Simulation summary

Compound, Space group, System, Theory, Result
C17H12Cl2FeO, P-1, Fe-57 Mossbauer data, r2SCAN+rVV10, isomer shift against α-iron (Fe) 0.40 mm/s; quadrupole splitting (Fe) 1.85 mm/s; field gradient Vzz (Fe) 11.0 ×10²¹ V/m²; field gradient's asymmetry (Fe) 0.25
C18H18ClFeN, P-1, 57Fe Mössbauer spectrum, r2SCAN+rVV10, isomer shift against α-iron (Fe) 0.40 mm/s; quadrupole splitting (Fe) 1.96 mm/s; field gradient Vzz (Fe) 11.8 ×10²¹ V/m²; field gradient's asymmetry (Fe) 0.01
Cr3Fe, P2/m, 57Fe Mössbauer spectrum, r²SCAN, isomer shift against α-iron (Fe) -0.11 mm/s; quadrupole splitting (Fe) -0.09 mm/s; field gradient Vzz (Fe) -0.52 ×10²¹ V/m²; field gradient's asymmetry (Fe) 0.43; spin moment in atomic sphere (Fe) 0.57 μB